Computed values

Ba₄Al₃Ge in #25
functional: DFT-r2SCAN
N(EF): 0.32 per eV per atom

SmCuOTe in #129
functional: r2SCAN shifted to the HSE06 gap
remark: 4f levels left out
calculated E_onset − Eg: 0.59 eV
direct absorption edge (α = 10 μm⁻¹): 3.19 eV
α at 589 nm (direct transitions only): 0.00 per μm
ideal PCE at 0.5 μm absorber thickness (direct transitions only): 5.7 %

SrY₂Si₂S₈ in #9, holes
functional: HSE06 + spin-orbit coupling
remark: The holes are so heavy that they may hop rather than move in bands, which the calculation assumes
Seebeck coefficient at room temperature and a carrier concentration of 1e+18 cm⁻³: 691 μV K⁻¹
Seebeck coefficient at room temperature and a carrier concentration of 1e+19 cm⁻³: 493 μV K⁻¹
Seebeck coefficient at room temperature and a carrier concentration of 1e+20 cm⁻³: 294 μV K⁻¹

C₁₀H₆Ag₂N₁₀O₆ in #15
functional: r2SCAN+rVV10
Vzz(Ag): -10.7 ×10²¹ V/m²
EFG asymmetry (Ag): 0.43

C11H14BrKN4O2Pt in C2/m
functional: r2SCAN+rVV10
mean Bader atomic volume of potassium: 20.4 Å³
mean Bader atomic volume of platinum: 23.9 Å³
mean Bader atomic volume of carbon: 8.9 Å³
mean Bader atomic volume of oxygen: 14.5 Å³
mean Bader atomic volume of nitrogen: 11.5 Å³
mean Bader atomic volume of hydrogen: 6.5 Å³

CsLiNpTe₃ in #63
functional: r2SCAN+rVV10
crystal binding energy relative to isolated atoms: 3.72 eV/atom
crystallographic density Dx: 5.88 g/cm³
heat of formation with spin-orbit effects included: -1.244 eV/atom

Sr₂VWO₆ in #12
functional: r2SCAN+U
bulk elastic modulus: 173 GPa

Co₂Zn in #139
functional: DFT-r2SCAN
shortest Co–Co bond length: 2.40 Å
NN Co–Zn separation: 2.57 Å

Ag2F3 in R-3c
functional: DFT-r2SCAN
bare plasma frequency ωpl: 1.67 eV
RMS Fermi velocity: 1.65 ×10⁵ m/s
ρ0λ product: 31.0 ×10⁻¹⁶ Ω m²
minimum plasma frequency: 1.55 eV
max. plasma freq.: 1.73 eV
ρλ along the most favorable axis: 28.6 ×10⁻¹⁶ Ω m²

Bi3AlS6 in Cmc21
functional: r2SCAN+rVV10 and r2SCAN
Fröhlich coupling constant α for electrons: 1.17
electron polaron binding energy: 32 meV
polaron-renormalized electron effective mass: 0.50 m_e
effective LO phonon energy ħω_LO: 26 meV

BaIn2(P2O7)2 in C2/c, holes
functional: r2SCAN + spin-orbit coupling
remark: The holes are so heavy that they may hop rather than move in bands, which the calculation assumes
Seebeck coefficient at 600 K and a carrier concentration of 1e+18 cm⁻³: 764 μV K⁻¹
Seebeck coefficient at 600 K and a carrier concentration of 1e+19 cm⁻³: 566 μV K⁻¹
Seebeck coefficient at 600 K and a carrier concentration of 1e+20 cm⁻³: 367 μV K⁻¹
Seebeck coefficient at 600 K and a carrier concentration of 1e+21 cm⁻³: 168 μV K⁻¹

FeCo₄ in #12
functional: DFT-r2SCAN
remark: metallic, and in good metals electrons carry most of the heat
B/G ratio: 1.87
longitudinal wave velocity: 6.32 km/s
shear sound velocity: 3.53 km/s
mean acoustic wave velocity: 3.93 km/s
T_Debye: 524 K
minimum lattice thermal conductivity: 1.5 W/(m·K)